- AlZrO2N in P3m1: rev-vdW-DF2 net magnetic moment per formula unit 0.00 μB
- Gd2Ni2GeSi in P-6m2: HISS (remark: another spin order may be lower) net magnetic moment per formula unit 15.37 μB
- MgGa2S4 in C2/c: r2SCAN net magnetic moment per formula unit 0.00 μB
- Zn2V2O7 in P-1: r2SCAN net magnetic moment per formula unit 0.00 μB
- Cd4TeSe3 in I-42m: r2SCAN+rVV10 net magnetic moment per formula unit 0.00 μB
- Cu2MgSiS4 in I-4: r2SCAN net magnetic moment per formula unit 0.00 μB
- Ni2MnF6 in P-421m: r2SCAN+U net magnetic moment per formula unit 0.00 μB
- Ba2Ca3C3P2 in Pnma: r2SCAN net magnetic moment per formula unit 0.00 μB
- Rb5GdO4 in Pmmn: r2SCAN (remark: the magnetic order is undecided) net magnetic moment per formula unit 7.0 μB
- NiVO3 in Cc: r2SCAN+U net magnetic moment per formula unit 0.00 μB
- Cs2CuAuS2 in C2/m: r2SCAN+rVV10 net magnetic moment per formula unit 0.00 μB
- MgBeMn2Te4 in R3m: r2SCAN (remark: not the ground state) net magnetic moment per formula unit 10.0 μB